{"formula": "CsBeScSe3", "sg": "Cmcm", "xc": "r2SCAN+rVV10", "unit cell volume (Z = 4) [Å³]": 628.8}
{"formula": "ordered In0.8Al0.2As", "sg": "R3m", "xc": "r2SCAN+rVV10", "unit cell volume (hexagonal axes) [Å³]": 810.6, "number of atoms in the cell": 30}
{"formula": "Y4PdO7 (yttrium palladium oxide)", "sg": "C2/m", "xc": "SevenNet-0 (machine-learned potential)", "unit cell volume (24 atoms) [Å³]": 328.5, "volume per atom [Å³]": 13.69}
{"formula": "Pd-Cu-In-Sn compound Pd4Cu3InSn", "sg": "Cm", "xc": "PET-MAD-S 1.6 (machine-learned potential)", "unit cell volume (18 atoms) [Å³]": 269.3}
{"formula": "Ga2Al2NP3", "sg": "P3m1", "xc": "PBEsol", "unit cell volume [Å³]": 141.4, "number of formula units Z": 1, "volume per atom [Å³]": 17.67}
{"formula": "SrSiAs2", "sg": "I-42d", "xc": "HSE06+D3", "unit cell volume (16 atoms) [Å³]": 381.9}
{"formula": "K2Li2HfSe4 (potassium lithium hafnium selenide)", "sg": "C2/m", "xc": "r2SCAN", "unit cell volume [Å³]": 436.1, "number of formula units Z": 2}
{"formula": "Cu2BeSiTeSe3", "sg": "Pc", "xc": "HSE06", "unit cell volume [Å³]": 338.6, "number of atoms in the cell": 16}
{"formula": "palladium monotelluride", "sg": "P42/m", "xc": "PBEsol", "unit cell volume [Å³]": 378.3, "number of formula units Z": 8}
{"formula": "Rb2MgC2O6", "sg": "R-3m", "xc": "PET-OMAD-S+D3(BJ) (machine-learned potential)", "unit cell volume (hexagonal axes, 33 atoms) [Å³]": 415.4}
{"formula": "HgCd2F6 (mercury cadmium fluoride)", "sg": "P3112", "xc": "r2SCAN+rVV10", "unit cell volume [Å³]": 357.8, "number of formula units Z": 3, "volume per atom [Å³]": 13.25}
{"formula": "Ag-Cu-Au compound Ag2CuAu3", "sg": "P3m1", "xc": "r2SCAN", "unit cell volume (6 atoms) [Å³]": 99.87}
{"formula": "ZB indium phosphide", "xc": "LDA", "unit cell volume (8 atoms) [Å³]": 197.8}
{"formula": "Cs11La13N2Se3S20", "sg": "Pm", "xc": "r2SCANh", "unit cell volume [Å³]": 1554, "number of atoms in the cell": 49}
{"formula": "MoSi2-type Ti2Zn", "sg": "I4/mmm", "xc": "r2SCAN", "unit cell volume [Å³]": 96.48, "number of formula units Z": 2, "volume per atom [Å³]": 16.08}
{"formula": "La-Sc-Pd-In compound LaScPd2In2", "sg": "P-3m1", "xc": "PBEsol", "unit cell volume [Å³]": 129.2, "number of atoms in the cell": 6}
{"formula": "ZrCo6Si6 (zirconium cobalt silicide)", "sg": "P6/mmm", "xc": "MACE-MPA-0 (machine-learned potential)", "unit cell volume (Z = 1) [Å³]": 156.7}
{"formula": "β-tin silicon", "xc": "PBEsol", "unit cell volume [Å³]": 60.06, "number of atoms in the cell": 4}
{"formula": "Mg2CdZnS4 (magnesium cadmium zinc sulfide)", "sg": "I-42m", "xc": "r2SCAN", "unit cell volume [Å³]": 358.4, "number of formula units Z": 2}
{"formula": "Ba2ThP2S", "sg": "P-3m1", "xc": "r2SCAN+rVV10", "unit cell volume (6 atoms) [Å³]": 183.4}
{"formula": "Ba2LaRuO6 (barium lanthanum ruthenium oxide)", "sg": "P-1", "xc": "PBEsol", "unit cell volume [Å³]": 153.1, "number of formula units Z": 1, "volume per atom [Å³]": 15.31}
{"formula": "Ca5(BO3)3F", "sg": "Cm", "xc": "PBEsol", "unit cell volume (Z = 2) [Å³]": 447.5}
{"formula": "Cs2NaFeF6 (cesium sodium iron fluoride)", "sg": "Fm-3m", "xc": "PET-OMat-S (machine-learned potential)", "unit cell volume [Å³]": 699.8, "number of formula units Z": 4}
{"formula": "KCoIO6", "sg": "P312", "xc": "r2SCAN+U", "unit cell volume [Å³]": 129.9, "number of formula units Z": 1}
{"formula": "SnGeSi2O8", "sg": "Immm", "xc": "HSE06", "unit cell volume [Å³]": 220.0, "number of formula units Z": 2}
{"formula": "CsRb3P2F10", "sg": "Pmm2", "xc": "r2SCAN+D4", "unit cell volume [Å³]": 306.9, "number of formula units Z": 1}
{"formula": "Zr-Nb-Ir compound Zr3Nb3Ir2", "sg": "R32", "xc": "PBEsol", "unit cell volume (hexagonal axes, 24 atoms) [Å³]": 428.2}
{"formula": "Ca2PbF8 (calcium lead fluoride)", "sg": "C2/m", "xc": "r2SCAN", "unit cell volume [Å³]": 315.5, "number of formula units Z": 2}
{"formula": "Fe2AlSb (iron aluminum antimonide)", "sg": "P3m1", "xc": "r2SCAN+rVV10", "unit cell volume [Å³]": 139.1, "number of formula units Z": 2}
{"formula": "Sc6ZnGa", "sg": "P-6m2", "xc": "r2SCAN", "unit cell volume (8 atoms) [Å³]": 169.2}
{"formula": "Sc2MnS4Cl2", "sg": "I4/mmm", "xc": "MACE-MPA-0 (machine-learned potential)", "unit cell volume [Å³]": 529.2, "number of formula units Z": 2, "volume per atom [Å³]": 29.40}
{"formula": "Cu-Zn-In compound CuZnIn2", "sg": "P63/mmc", "xc": "PBEsol", "unit cell volume (8 atoms) [Å³]": 154.8}